Calculated properties

r²SCAN gives Tb3FeAlS7 (space group P63) a TMF (4f moments excluded) of 305 K, a Weiss constant θ without 4f-electron moments of -310 K, a magnon energy bandwidth of 40 meV and a maximum magnon velocity v_max of 19 km/s.